Simulation summary

* cubic BaZrO3 (Pm-3m): PET-MAD-S 1.6+D3(BJ) (machine-learned potential) volume of the conventional unit cell 73.59 Å³, number of atoms in the cell 5, volume per atom 14.72 Å³
* trigonal intermetallic CoCu3Al6 (P3m1): AM05 cell volume V 141.4 Å³, number of formula units Z 1
* triclinic AmB2O4Cl (P-1): r2SCAN unit cell volume (Z = 2) 207.0 Å³
* cotunnite TaON: HSE06 unit cell volume 112.4 Å³, number of atoms in the cell 12
* tetragonal LuAgOS (I-4m2): RPBE cell volume 299.0 Å³, number of formula units Z 4
* rhombohedral SiTe (R3m): r2SCAN+rVV10 conventional cell volume (hexagonal axes) 149.0 Å³, number of atoms in the cell 6
* cubic barium rhodium tantalum oxide Ba2RhTaO6 (Fm-3m): HSE06 conventional cell volume 526.2 Å³, number of atoms in the cell 40
* monoclinic copper chromium oxide CuCr2O5 (C2/c): r2SCAN+U unit cell volume (32 atoms) 316.8 Å³, volume per atom 9.900 Å³